First-principles data

[r²SCAN+rVV10 with HSE06 band edges] CdAg2SiTe2Se2 in C2: p type limit above valence band = 0.31 eV, n type limit below conduction band = 0.57 eV